Crystal, Space group, Case, Functional, Harmonic phonon heat capacity at 298 K calculated with a machine-learned potential [J/(mol K)]
trigonal YNi5H, "P3m1, #156", element: H, "a learned potential, harmonic, at constant volume, on a structure that the potential relaxed and DFT didn't", 141.4
orthorhombic Cs2SiSb2, "Ibam, #72", -, "a learned potential, harmonic, at constant volume, on a structure that the potential relaxed and DFT didn't", 119.0
rhombohedral KTaTe2, "R3m, #160", element: Te, "a learned potential, harmonic, at constant volume, on a structure that the potential relaxed and DFT didn't", 96.0
tetragonal Na2AgVSe4, "I-42m, #121", element: Na, "a learned potential, harmonic, at constant volume, on a structure that the potential relaxed and DFT didn't", 189.6
half-Heusler LiAlGe, -, -, "a learned potential, harmonic, at constant volume, on a structure that the potential relaxed and DFT didn't", 65.4
tetragonal LiTaH4, "P4/mmm, #123", element: H, "PET-MAD, harmonic, at constant volume, on a structure that the potential relaxed and DFT didn't", 57.6
tetragonal K2Ag3InTe4, "P4_2/mcm, #132", element: K, "a learned potential, harmonic, at constant volume, on a structure that the potential relaxed and DFT didn't", 245
monoclinic KPb2SbTe4, "C2/m, #12", -, "a learned potential, harmonic, at constant volume, on a structure that the potential relaxed and DFT didn't", 196.8
hexagonal Y3CuGeSe7, "P6_3, #173", -, "a learned potential, harmonic, at constant volume, on a structure that the potential relaxed and DFT didn't", 284
rhombohedral Cu3RhCl6, "R3, #146", -, "PET-MAD, harmonic, at constant volume, on a structure that the potential relaxed and DFT didn't", 230
KNaSO4, Cmcm, -, "a learned potential, harmonic, at constant volume, on a structure that the potential relaxed and DFT didn't", 123.2
orthorhombic HfOsGe, "Pnma, #62", element: Ge, "a learned potential, harmonic, at constant volume, on a structure that the potential relaxed and DFT didn't", 70.5
orthorhombic CoBeB, "Fdd2, #43", -, "a learned potential, harmonic, at constant volume, on a structure that the potential relaxed and DFT didn't", 53.4
KBSe2, C2/c, element: K, "a learned potential, harmonic, at constant volume, on a structure that the potential relaxed and DFT didn't", 85.2
orthorhombic YNiH3, "Cmcm, #63", element: Ni, "a learned potential, harmonic, at constant volume, on a structure that the potential relaxed and DFT didn't", 61.0
cubic CaCu, "Pm-3m, #221", -, "a learned potential, harmonic, at constant volume, on a structure that the potential relaxed and DFT didn't", 48.2
cubic Sr3AsCl3, "Pm-3m, #221", element: Sr, "a learned potential, harmonic, at constant volume, on a structure that the potential relaxed and DFT didn't", 168.7
orthorhombic Sc2WO6, "P2_12_12_1, #19", -, "a learned potential, harmonic, at constant volume, on a structure that the potential relaxed and DFT didn't", 164.7
rhombohedral Cu3SbS3, "R-3, #148", -, "a learned potential, harmonic, at constant volume, on a structure that the potential relaxed and DFT didn't", 161.0
orthorhombic Gd2OsIrH4, "Amm2, #38", element: H, "a learned potential, harmonic, at constant volume, on a structure that the potential relaxed and DFT didn't", 115.2
triclinic Na2Sn2O3, "P1, #1", element: Na, "a learned potential, harmonic, at constant volume, on a structure that the potential relaxed and DFT didn't", 149.8
TiB, Cmcm, -, "PET-MAD, harmonic, at constant volume, on a structure that the potential relaxed and DFT didn't", 36.2
RbVWO6, Cc, element: Rb, "a learned potential, harmonic, at constant volume, on a structure that the potential relaxed and DFT didn't", 167.4
tetragonal ScZr2Ga2, "P4/mbm, #127", -, "a learned potential, harmonic, at constant volume, on a structure that the potential relaxed and DFT didn't", 118.0
ZnBe4S5, Imm2, -, "a learned potential, harmonic, at constant volume, on a structure that the potential relaxed and DFT didn't", 188
monoclinic KNa2B3O6, "Cc, #9", element: Na, "a learned potential, harmonic, at constant volume, on a structure that the potential relaxed and DFT didn't", 193
orthorhombic ordered YI0.5Cl0.5O3, "P2_12_12, #18", element: I, "a learned potential, harmonic, at constant volume, on a structure that the potential relaxed and DFT didn't", 94.5
tetragonal SrLaOs2N4, "P4/mmm, #123", -, "a learned potential, harmonic, at constant volume, on a structure that the potential relaxed and DFT didn't", 155.2
triclinic Bi4AlB11S24, "P1, #1", -, "a learned potential, harmonic, at constant volume, on a structure that the potential relaxed and DFT didn't", 760
cubic Nd2ZnGa, "Fm-3m, #225", -, "a learned potential, harmonic, at constant volume, on a structure that the potential relaxed and DFT didn't", 97.6
monoclinic Li2WO4, "P2_1/c, #14", -, "a learned potential, harmonic, at constant volume, on a structure that the potential relaxed and DFT didn't", 126.0
tetragonal NpOSe, "P4/nmm, #129", -, "PET-OMat, harmonic, at constant volume, on a structure that the potential relaxed and DFT didn't", 68.4